Formula  Space group  Case  observed  Theory  Result
TaOsSb  F-43m  -  -  a learned potential, quasi-harmonic to first order, at constant pressure, on a structure that the potential relaxed and DFT didn't  heat capacity at constant pressure at 300 K by a learned potential 71.4 J/(mol K)
F7GeLiMn  P3, trigonal  -  -  a learned potential, harmonic, on a structure that the potential relaxed and DFT didn't  ω_upper/ω_lower of the lowest phonon gap (MLIP, 1 if none) 1.04; E_ZP (ML potential) 59.5 meV/atom; S_vib (298 K, MLIP) 216 J/(mol K)
Pb2In2Te3  R-3m  element: In  -  PET-OMAD, harmonic (on a structure that the potential relaxed and DFT didn't)  ω_upper/ω_lower of the lowest phonon gap (MLIP, 1 if none) 1; E_ZP (ML potential) 13.3 meV/atom; S_vib (298 K, MLIP) 377.3 J/(mol K); lattice specific heat C_v at 298 K (harmonic phonons, ML potential) 172.9 J/(mol K); In phonon band center (MLIP) 75 cm-1; MLIP-predicted per-axis RMS thermal displacement of In atoms at 298 K 0.147 Å
TaTiC2  P4/mmm  -  -  DFT-PBEsol  direction-averaged CLTE at 300 K 5.255 10⁻⁶/K; Grüneisen parameter at 300 K 1.716; C_p at 300 K 72.16 J/(mol K); entropy S at T = 298.15 K 64.56 J/(mol K)
AlB2-type B2Ti  P6/mmm, hexagonal  -  linear thermal expansion coefficient 8.1 10⁻⁶/K (AlB2 type), heat capacity 10.58 cal/(mol K) (298 K), standard entropy 28.5 J/(mol K) (hexagonal, 298 K)  PET-OMAD-S (machine-learned potential)  direction-averaged CLTE at 300 K 5.521 10⁻⁶/K; Grüneisen parameter at 300 K 1.361; C_p at 300 K 44.37 J/(mol K); entropy S at T = 298.15 K 27.645 J/(mol K)
ordered Al0.5In0.5Sb  P-4m2, tetragonal  -  -  PET-OMAD-S (machine-learned potential)  direction-averaged CLTE at 300 K 1.252 10⁻⁶/K; Grüneisen parameter at 300 K 0.141; C_p at 300 K 47.08 J/(mol K); entropy S at T = 298.15 K 77.36 J/(mol K)
Y2Ir3Al9  Cmcm  -  -  r2SCAN, quasi-harmonic to first order, at constant pressure, with the electrons' part, if any  heat capacity at constant pressure at 300 K (r2SCAN) 316 J/(mol K)
Al4OsRu3  Im-3m, cubic  -  -  PET-OMAD-S (machine-learned potential)  direction-averaged CLTE at 300 K 7.846 10⁻⁶/K; Grüneisen parameter at 300 K 1.802; C_p at 300 K 179.68 J/(mol K); entropy S at T = 298.15 K 206.88 J/(mol K)